Computed values

| formula | space group | method | result |
|---|---|---|---|
| rocksalt NV | - | PET-MAD-S 1.6 (machine-learned potential) | unit cell volume 69.18 Å³; number of formula units Z 4 |
| Co3Ni2Y | P6/mmm | PET-OMat-S (machine-learned potential) | unit cell volume (Z = 1) 81.73 Å³; volume per atom 13.62 Å³ |